{"compound": "cubic LiRh2P", "space_group": "Fm-3m, cubic", "method": "r²SCAN", "total magnetic moment per atom [μB per atom]": 0.00}
{"compound": "trigonal Lu7P3S6", "space_group": "P-31m, trigonal", "method": "HSE06", "theoretical minimum vertical gap between the valence and conduction bands [eV]": 2.18}
{"compound": "rhombohedral Y2BiAs", "space_group": "R-3m, rhombohedral", "system": "compare: mixture", "method": "PBEsol against the same mixture", "PBEsol energy relative to the mixture of competing phases [meV atom⁻¹]": 23}
{"compound": "hexagonal LuCo3Ni2", "space_group": "P6/mmm, hexagonal", "method": "r²SCAN", "cell volume per atom [Å3/atom]": 13.3}
{"compound": "AgAuBr4", "space_group": "P21/c", "method": "HSE06", "theoretical bandgap [eV]": 1.35}
{"compound": "monoclinic Cd3PI2Br", "space_group": "Pm, monoclinic", "method": "HSE06 with spin-orbit coupling", "proportion of conduction band edge spin polarization along one axis, HSE06 hybrid functional [%]": 71, "HSE06 spin splitting at the conduction band minimum [meV]": 4, "HSE06 band-gap energy (SOC included) [eV]": 2.10, "fraction of the valence-band-edge spin texture along a single axis (HSE06) [%]": 88, "VB-edge spin splitting Δv from HSE06 [meV]": 0.000, "HSE06 conduction-band-edge Rashba constant [eV Å]": 0.24}
{"compound": "rhombohedral Li2Y2CdTe5", "space_group": "R3m, rhombohedral", "method": "HSE06", "heat of formation [eV per atom]": -1.31}
{"compound": "hexagonal KNb3Sb5", "space_group": "P6/mmm, hexagonal", "method": "r²SCAN", "total magnetic moment per atom [μB per atom]": 0.00}
{"compound": "orthorhombic KHfF5", "space_group": "Cmce, orthorhombic", "method": "r²SCAN", "theoretical bandgap [eV]": 7.53}
{"compound": "tetragonal FeMn", "space_group": "P4/mmm, tetragonal", "method": "PBEsol", "remark": "doubtful", "heat of formation [eV per atom]": 0.01}
{"compound": "rhombohedral In2PAs", "space_group": "R-3m, rhombohedral", "method": "MACE-MPA-0 (machine-learned potential)", "softest optical mode frequency at q = 0 (negative if unstable) [cm⁻¹]": 61.63}
{"compound": "Sr3Nb2O8", "space_group": "R-3m", "method": "HSE06", "theoretical minimum vertical gap between the valence and conduction bands [eV]": 5.86}
{"compound": "HfZn3", "space_group": "Fm-3m", "method": "PBEsol", "softest optical mode frequency at q = 0 (negative if unstable) [cm⁻¹]": 130.9, "dimensionless electron–phonon coupling λel-ph": 0.344, "average distance an electron travels between collisions at 300 K [nm]": 9.258}
{"compound": "rhombohedral Li3Sr3Al2P2", "space_group": "R3m, rhombohedral", "method": "r²SCAN", "cell volume per atom [Å3/atom]": 24.0}
{"compound": "cubic Mn2VAl", "space_group": "Fm-3m, cubic", "system": "double counting: fixed, kelvin: 600", "method": "PBEsol+DMFT at 600 K with a fixed double counting, paramagnetic", "energy gap from paramagnetic DMFT [eV]": 0.0, "mass enhancement m*/m from DFT+DMFT": 2.9, "Sommerfeld constant per formula unit calculated within DMFT [mJ/(mol K²)]": 38.0, "largest persistent on-site moment along one axis in the paramagnetic DMFT solution [μB]": 1.5, "maximum instantaneous local moment along a single axis (DMFT) [μB]": 2.49}
{"compound": "löllingite (FeAs2)", "method": "GLLB-SC", "theoretical bandgap [eV]": 0.54, "experiment": "band gap 0.2 eV (marcasite/loellingite type, 300 to 550 K, thermal gap, from slope Eg/2kT, resistivity vs temperature)"}